[r²SCAN] BaCuZnIn (space group R3m): D_calc = 6.039 g/cm3, average distance from each atom to its closest neighbor = 2.849 Å, unit cell dimension a = 4.461 Å, unit-cell parameter c = 18.24 Å, Cu-site bond length averaged over the 6 nearest neighbours = 2.662 Å